First-principles data

Nb3Mn3ZnSi2 in P-6 / r2SCAN meta-GGA / ρ_calc 7.00 g/cm^3 / crystal binding energy relative to isolated atoms 4.84 eV atom⁻¹ / Fermi-level density of states 0.35 per eV per atom